Computed values

## monolayer palladium diselenide on a titanium nitride (110) electrode
r2SCAN+rVV10 results
remark: the sheet didn't stay whole
work per unit area to rigidly separate the interface: 2.009 J/m²
interlayer spacing at the contact: 2.223 angstrom
contact work function: 3.059 eV
change in E$_{vac}$ after adding the 2D layer: 1.670 eV